Calculations on BaAlH4I (space group C2/m) with r2SCAN meta-GGA yield a Ba 5p orbital occupancy per atom of 6.0, an occupied Ba 5p band center relative to the valence band maximum of -11.97 eV, an Al 3p orbital occupancy per atom of 1.8, an occupied Al 3p band center relative to the valence band maximum of -2.10 eV, a H 1s orbital occupancy per atom of 1.3 and an occupied H 1s band center relative to the valence band maximum of -2.36 eV.

Calculations on mobile electrons in ordered MgSe0.8S0.2 (space group Immm) with r2SCAN with spin–orbit coupling yield a Seebeck coefficient α for a doping density of 1e+18/cm³ at 300 K of -443 uV/K, a Seebeck coefficient α for a doping density of 1e+19/cm³ at 300 K of -249 uV/K, a Seebeck coefficient α for a doping density of 1e+20/cm³ at 300 K of -89 uV/K and a Seebeck coefficient α for a doping density of 1e+21/cm³ at 300 K of -24 uV/K.

Calculations on a (21-31) slab of NbS (space group P-6m2) (terminated by Nb over S) with r2SCAN meta-GGA yield an E_vac − E_F of 4.4 eV.

With HSE06 hybrid DFT, we obtain for MgScPt (space group P2_1/m) a mean atomic volume of 19 Å3/atom.

With SevenNet-0 (machine-learned potential), we obtain for LuGaB2O6 (space group R-3) a mean atomic volume of 10 Å3/atom.

With r2SCAN+SOC, we obtain for CaCu3 (space group R-3m) a near-Fermi-level density of states (DOS, window half-width ≈ 0.2 eV) of 0.385 states/eV per atom and an average electron speed at the Fermi level of 7.423 10⁵ m/s.

Calculations on Sc2Rh4ZnIn (space group R-3m) with r2SCAN meta-GGA yield an In 5s orbital occupancy per atom of 1.1, an occupied In 5s band centre relative to E_F of -6.26 eV, an In 5p orbital occupancy per atom of 2.2 and an occupied In 5p band centre relative to E_F of -3.23 eV.

Calculations on In2Al4As3P3 (space group P3m1) (+1.5% biaxial strain parallel to (0001), zero out-of-plane strain) with r2SCAN meta-GGA yield a theoretical smallest valence-to-conduction band gap at the same k-point of 1.444 eV.

Calculations on Li13P4N10Cl3 (space group Fm-3m) with r2SCAN shifted to the HSE06 gap yield an energy at which direct absorption first reaches 10 per micrometre of 6.90 eV, a direct optical absorption coefficient α at λ = 589 nm of 0.00 per μm and an ideal PCE at 0.5 μm absorber thickness (direct transitions only) of 0.0 %.

Calculations on SrMnO3 (space group C2/m) with r2SCAN+U yield a net spin moment of 0.0 μB per atom.

With DFT-LDA, we obtain for ordered In0.25Ga0.5Al0.25As (space group P-42m) a lowest optical phonon frequency at Γ (imaginary shown as negative) of 60.11 cm⁻¹.

Calculations on pyrochlore Lu2Ti2O7 (space group Fd-3m) (+1% uniaxial strain along [001]) with PET-OMAD-S+D3(BJ) (machine-learned potential) yield a strain energy of 1.144 meV/atom and a uniaxial stress (+ tensile, − compressive) of 3.265 GPa.

With r2SCAN with HSE06 band edges, we obtain for a carbon substitutional on nitrogen in ordered ZnSn0.5Si0.5N2 (space group Pmn2_1) (4b site (0.22, 0.82, 0.89)) a trap level E_t − E_v (0/-1) of 1.26 eV and a trap depth E_c − E_t (0/-1) of 1.29 eV.

Calculations on infinite-layer CaCuO2 (+3% biaxial strain parallel to (100), zero out-of-plane strain) with PET-OMAD-S (machine-learned potential) yield a lowest optical phonon frequency at Γ (imaginary shown as negative) of 90.10 cm⁻¹.

Calculations on an arsenic substitutional on germanium in GeS2 (space group P4_2/nmc) (in the growth environment that most promotes this defect) with r2SCAN+rVV10 with HSE06 band edges yield an energy of formation for net charge +1 with the electron chemical potential at the VBM of 0.11 eV, an energy of formation for net charge 0 with the electron chemical potential at the VBM of 1.21 eV and an energy of formation for net charge -1 with the electron chemical potential at the VBM of 2.53 eV.

Calculations on shandite-type Ni3Tl2S2 with r2SCAN meta-GGA yield an interband part of Im ε(ω) at a photon energy of 3 eV of 13 and an interband part of Im ε(ω) at a photon energy of 5 eV of 5.2.